Calculated properties

[r²SCAN] B33 HfPt (space group Cmcm): heat capacity C_p at room temperature = 50.0 J/(mol K), heat capacity per unit mass at room temperature = 0.134 J g⁻¹ K⁻¹, electronic contribution to the heat capacity = 0.6 J/(mol K)
[r2SCAN+rVV10] a-TiO2-ZrO2 (molar ratio 85:15) (remark: a learned potential made the glass): vibrational entropy at room temperature = 2.04 k_B per atom, phonon zero-point energy = 74.1 meV atom⁻¹
[PBEsol+DMFT] Ni3GaSi2 (space group P6/mmm, no. 191): Sommerfeld coefficient γ = 4.290 mJ/(mol K²)
[r2SCAN+rVV10] PtSe (space group R-3m): energy above hull (E_hull) = 65 meV atom⁻¹, cohesion energy = 4.73 eV per atom, Fermi-level density of states = 0.51 per eV per atom, bare electronic specific heat coefficient γ = 2.40 mJ/(mol K²), calculated density = 11.58 g/cc, SOC-corrected formation energy = -0.302 eV per atom